With HSE06 + spin-orbit coupling, we obtain for Ag2GaAlTe4 [I-4] a undoped Seebeck coefficient with scattering by density of states (900 K) of -771 μV/K.

With r2SCAN + spin-orbit coupling, we obtain for HfAl4C4 [P-3m1] (remark: The undoped crystal's own electrons and holes change the coefficient by 10 μV/K or more up to 10²¹ per cm³ at 300 K, up to 10²¹ at 600 K and up to 10²¹ at 900 K, and the second set's often at heavier doping and lower temperature too. Those values, of which some even have their sign reversed, hang on the overlap, and on giving electrons and holes the same relaxation time. r2SCAN can close a real gap) a undoped Seebeck coefficient with scattering by density of states (300 K) of -38 μV/K, a undoped Seebeck coefficient with scattering by density of states (600 K) of -82 μV/K and a undoped Seebeck coefficient with scattering by density of states (900 K) of -95 μV/K.